BaYCuS3 [Cmcm], neutral Ba vacancy, Ba-rich by DFT-r2SCAN => defect formation energy (no ionic relaxation) 6.53 eV, ΔM_net 0.0 μB
rhombohedral Sb1 Se3 Si1 [R-3, rhombohedral], neutral vacancy on the Si sublattice (V_Si), Si-rich by r2SCAN+rVV10 => defect formation energy (no ionic relaxation) 3.88 eV, ΔM_net 0.0 μB